Formula; Symmetry; Case; Functional; Strain normal to the (001) plane [%]
Bi2TmO4Br; P4/mmm; +0.75% biaxial strain in the (001) plane; GGA-PBEsol; -0.625